r²SCAN+U shifted to the HSE06 gap predicts that MnHfO3 (R-3) has a direct-transition absorption onset at α = 1 × 10⁴ cm⁻¹ of 5.07 eV, a calculated offset of the absorption onset above the band gap of 0.28 eV, a direct-transition absorption onset at α = 10 × 10⁴ cm⁻¹ of 5.18 eV, a linear absorption coefficient (direct transitions, 589 nm) of 0.00 per μm and an ideal solar conversion efficiency of a 0.5 micron thick PV cell without phonon-assisted absorption of 0.0 %.

r²SCAN shifted to the HSE06 gap gives the lead palladium fluoride Pb₂PdF₆ (Cmce, #64) a direct-transition absorption onset at α = 1 × 10⁴ cm⁻¹ of 4.04 eV, a calculated offset of the absorption onset above the band gap of 0.47 eV, a direct-transition absorption onset at α = 10 × 10⁴ cm⁻¹ of 4.19 eV, a linear absorption coefficient (direct transitions, 589 nm) of 0.00 per μm and an ideal solar conversion efficiency of a 0.5 micron thick PV cell without phonon-assisted absorption of 0.1 %.

r²SCAN+rVV10 shifted to the HSE06 gap gives PbGe₃Br₈ (R3̄m, #166) a direct-transition absorption onset at α = 1 × 10⁴ cm⁻¹ of 3.22 eV, a calculated offset of the absorption onset above the band gap of 0.26 eV, a direct-transition absorption onset at α = 10 × 10⁴ cm⁻¹ of 3.84 eV, a linear absorption coefficient (direct transitions, 589 nm) of 0.00 per μm and an ideal solar conversion efficiency of a 0.5 micron thick PV cell without phonon-assisted absorption of 3.0 %.

r²SCAN+U+rVV10 shifted to the HSE06 gap predicts that V₂I₃Br (C2/m, #12) has a direct-transition absorption onset at α = 1 × 10⁴ cm⁻¹ of 3.77 eV, a calculated offset of the absorption onset above the band gap of 0.11 eV, a direct-transition absorption onset at α = 10 × 10⁴ cm⁻¹ of 4.21 eV, a linear absorption coefficient (direct transitions, 589 nm) of 0.00 per μm and an ideal solar conversion efficiency of a 0.5 micron thick PV cell without phonon-assisted absorption of 0.3 %.

r²SCAN shifted to the HSE06 gap predicts that Zn₂GeSiN₄ (P2₁, #4) has a direct-transition absorption onset at α = 1 × 10⁴ cm⁻¹ of 4.22 eV, a calculated offset of the absorption onset above the band gap of 0.06 eV, a direct-transition absorption onset at α = 10 × 10⁴ cm⁻¹ of 5.17 eV, a linear absorption coefficient (direct transitions, 589 nm) of 0.00 per μm and an ideal solar conversion efficiency of a 0.5 micron thick PV cell without phonon-assisted absorption of 0.0 %.

r²SCAN+rVV10 shifted to the HSE06 gap predicts that C₉H₆N₁₂S₄Zn₄ (R3m, #160) has a direct-transition absorption onset at α = 1 × 10⁴ cm⁻¹ of 5.07 eV, a calculated offset of the absorption onset above the band gap of 0.20 eV, a direct-transition absorption onset at α = 10 × 10⁴ cm⁻¹ of 5.38 eV, a linear absorption coefficient (direct transitions, 589 nm) of 0.00 per μm and an ideal solar conversion efficiency of a 0.5 micron thick PV cell without phonon-assisted absorption of 0.0 %.

r²SCAN shifted to the HSE06 gap gives YSb₃O₉ (P2₁/m, #11) a direct-transition absorption onset at α = 1 × 10⁴ cm⁻¹ of 3.79 eV, a calculated offset of the absorption onset above the band gap of 0.41 eV, a direct-transition absorption onset at α = 10 × 10⁴ cm⁻¹ of 4.78 eV, a linear absorption coefficient (direct transitions, 589 nm) of 0.00 per μm and an ideal solar conversion efficiency of a 0.5 micron thick PV cell without phonon-assisted absorption of 0.3 %.

r²SCAN+rVV10 shifted to the HSE06 gap predicts that the sodium thallium barium chloride NaTlBaCl₆ (P312, #149) has a direct-transition absorption onset at α = 1 × 10⁴ cm⁻¹ of 3.81 eV, a calculated offset of the absorption onset above the band gap of 0.08 eV, a direct-transition absorption onset at α = 10 × 10⁴ cm⁻¹ of 4.10 eV, a linear absorption coefficient (direct transitions, 589 nm) of 0.00 per μm and an ideal solar conversion efficiency of a 0.5 micron thick PV cell without phonon-assisted absorption of 0.2 %.

r²SCAN+U shifted to the HSE06 gap gives 8H-barium manganite a direct-transition absorption onset at α = 1 × 10⁴ cm⁻¹ of 3.69 eV, a calculated offset of the absorption onset above the band gap of 0.21 eV, a direct-transition absorption onset at α = 10 × 10⁴ cm⁻¹ of 3.77 eV, a linear absorption coefficient (direct transitions, 589 nm) of 0.00 per μm and an ideal solar conversion efficiency of a 0.5 micron thick PV cell without phonon-assisted absorption of 0.6 %.

r²SCAN+rVV10 shifted to the HSE06 gap predicts that Cs₂OSeCl₄ (Cmcm, #63) has a direct-transition absorption onset at α = 1 × 10⁴ cm⁻¹ of 4.19 eV, a calculated offset of the absorption onset above the band gap of 0.18 eV, a direct-transition absorption onset at α = 10 × 10⁴ cm⁻¹ of 4.23 eV, a linear absorption coefficient (direct transitions, 589 nm) of 0.00 per μm and an ideal solar conversion efficiency of a 0.5 micron thick PV cell without phonon-assisted absorption of 0.0 %.

r²SCAN+rVV10 shifted to the HSE06 gap predicts that the radium gold fluoride RaAu₂F₁₂ (P4̄m2, #115) has a direct-transition absorption onset at α = 1 × 10⁴ cm⁻¹ of 4.20 eV, a calculated offset of the absorption onset above the band gap of 0.17 eV, a direct-transition absorption onset at α = 10 × 10⁴ cm⁻¹ of 4.40 eV, a linear absorption coefficient (direct transitions, 589 nm) of 0.00 per μm and an ideal solar conversion efficiency of a 0.5 micron thick PV cell without phonon-assisted absorption of 0.0 %.

r²SCAN shifted to the HSE06 gap predicts that calcium pyroniobate (Ca₂Nb₂O₇) (Cmc2₁, #36) has a direct-transition absorption onset at α = 1 × 10⁴ cm⁻¹ of 4.81 eV, a calculated offset of the absorption onset above the band gap of 0.34 eV, a direct-transition absorption onset at α = 10 × 10⁴ cm⁻¹ of 5.25 eV, a linear absorption coefficient (direct transitions, 589 nm) of 0.00 per μm and an ideal solar conversion efficiency of a 0.5 micron thick PV cell without phonon-assisted absorption of 0.0 %.